Ca4 N4 Zr1 [P-1] by HSE06 hybrid DFT => volume of the conventional unit cell (18 atoms) 304.7 Å³
C5H5ClISb [P21/m] by r²SCAN+D3(BJ)-ATM => volume of the conventional unit cell 457.2 Å³, number of atoms in the cell 26
SrAl6Si4 [R-3c] by r2SCAN meta-GGA => volume of the conventional unit cell (hexagonal axes) 1212 Å³, number of formula units Z 6
Mg2HfGeO6 [Cm] by MACE-MPA-0 (machine-learned potential) (remark: doubtful: it relaxed to a cell whose proportions differ from the given one's by over 8%) => volume of the conventional unit cell (20 atoms) 238.4 Å³, volume per atom 11.92 Å³